First-principles data

crystal, space group, system, theory, remark, result
La5Ni6Al11, Cmmm, -, r²SCAN, -, optical reflectivity R at 450 nm 56 %; optical reflectivity R at 550 nm 57 %; optical reflectivity R at 633 nm 58 %; optical reflectivity R at 650 nm 59 %
Ir39Ti33Zr28 metallic glass, -, -, r²SCAN, a learned potential made the glass, specific heat capacity in the harmonic approximation at 100 K 0.145 J/(g K); specific heat capacity in the harmonic approximation at 150 K 0.176 J/(g K); specific heat capacity in the harmonic approximation at 200 K 0.191 J/(g K); specific heat capacity in the harmonic approximation at 250 K 0.199 J/(g K); specific heat capacity in the harmonic approximation at room temperature 0.203 J/(g K); specific heat capacity in the harmonic approximation at 400 K 0.208 J/(g K)
theta-Al2O3, -, interstitial oxygen, r2SCAN with HSE06 band edges, further charges may be stable, "zero-phonon transition energy for electron capture by the q = 0 defect 3.37 eV; E_rel (e⁻ capture at q = 0) 3.01 eV; ⟨ħω⟩ (e⁻ capture, initial q = 0) 94 meV; HR factor S, lower limit (e⁻ capture, charge state 0) 31.9; classical electron capture barrier for charge state 0 0.01 eV"
V5W2Cr2, P-1, -, r²SCAN, -, minimum Cr–Cr interatomic distance 2.49 Å; minimum V–V interatomic distance 2.52 Å; V–W nearest-neighbor distance 2.59 Å
Ga3AsP3H3, Cmc2_1, "gap: own, wavelength: 589, thickness: 500", r2SCAN with independent particles and HSEsol's gap, -, variation of the optical absorption onset with polarisation 0.33 eV; absorption coefficient at 589 nm 0.00 per μm; photovoltaic efficiency limit for an absorber thickness of 500 nm 12.4 %; IPA optical dielectric constant 7.68
HfW2(100) on a fcc Co(100) substrate, -, -, r2SCAN+rVV10, -, work of separation 4.54 J m⁻²; closest atomic contact across the interface 2.40 Å; contact potential difference Φ(HfW2) − Φ(Co) -0.30 eV
CaLa2Ga6, P6/mmm, -, r²SCAN, -, ΔE_f -0.74 eV/atom
RbPbSnBr5, C2/c, -, r2SCAN+rVV10, -, ΔE_f -1.16 eV/atom